Computed values

r2SCAN run on PdCo2 (I4/mmm) finished: colour CIELAB (L*) = 88, colour CIELAB (a*) = -1, colour CIELAB (b*) = 8, colour CIELAB (C*) = 8
r2SCAN run on PdPt3In (Pnma) finished: colour CIELAB (L*) = 83, colour CIELAB (a*) = -1, colour CIELAB (b*) = 1, colour CIELAB (C*) = 2